Within DFT (r2SCAN), trigonal potassium copper manganese chloride (K3Cu2MnCl9) (space group P-3m1) is found to have an energy width of the spin-wave spectrum of 103 meV. Within DFT (r2SCAN), orthorhombic yttrium zinc telluride (Y5Zn2Te2) (space group Cmce) is found to have an energy width of the spin-wave spectrum of 147 meV.